1. Pb3Fe2O8 (No. 5): DFT (r2SCAN) (remark: another spin order may be lower) total magnetic moment 8.20 μB per formula unit
2. IrAsO4 (No. 109): BLYP+U total magnetic moment 0.25 μB per formula unit
3. Li2FeCrO4 (Pmm2): r2SCAN+U total magnetic moment 0.00 μB per formula unit
4. SrGa2SeS3 (Fddd): DFT (r2SCAN) total magnetic moment 0.00 μB per formula unit
5. ZrThN2 (No. 166): DFT (r2SCAN) total magnetic moment 0.00 μB per formula unit
6. Cd2Te3O9 (No. 14): r2SCAN+rVV10 total magnetic moment 0.00 μB per formula unit
7. AuEuAs (No. 194): DFT (r2SCAN) total magnetic moment 6.99 μB per formula unit
8. Zr3Fe (P4/mmm): TM (remark: another spin order may be lower) total magnetic moment 0.72 μB per formula unit
9. AlReHf2 (No. 225): r2SCAN+rVV10 total magnetic moment 0.00 μB per formula unit
10. Sr3N2Te (Pnma): hybrid DFT (HSE06) total magnetic moment 0.00 μB per formula unit
11. VSnI4 (No. 12): r2SCAN+U+rVV10 total magnetic moment 3.0 μB per formula unit
12. YCaP2 (No. 166): DFT (r2SCAN) total magnetic moment 0.00 μB per formula unit
13. EuSb2O4I (No. 123): DFT (r2SCAN) (remark: the magnetic order is undecided) total magnetic moment 0.00 μB per formula unit
14. Ni8La2As (No. 38): DFT (r2SCAN) total magnetic moment 0.00 μB per formula unit
15. AgFeCaP (No. 129): DFT (r2SCAN) total magnetic moment 0.00 μB per formula unit
16. Ni2Co3Ru (No. 156): LAK (remark: another spin order may be lower) total magnetic moment 7.81 μB per formula unit
17. LiYbW2O8 (P2/c): revPBE+D3 total magnetic moment 1.00 μB per formula unit
18. TaFePb2O6 (No. 160): r2SCAN+U total magnetic moment 0.00 μB per formula unit
19. AlLiF4 (No. 36): DFT (r2SCAN) total magnetic moment 0.00 μB per formula unit
20. Al18Au17S36Br (No. 187): B3LYP total magnetic moment 0.00 μB per formula unit
21. Gd2AgPtAl8Ge4 (C2/m): DFT (r2SCAN) (remark: another spin order may be lower) total magnetic moment 14.22 μB per formula unit
22. Ti3Bi2K2O10 (No. 41): r2SCAN+rVV10 total magnetic moment 0.00 μB per formula unit
23. V2CsSbO8 (No. 14): DFT (r2SCAN) total magnetic moment 0.00 μB per formula unit
24. Pd4Sr3H11 (No. 42): DFT (r2SCAN) total magnetic moment 0.00 μB per formula unit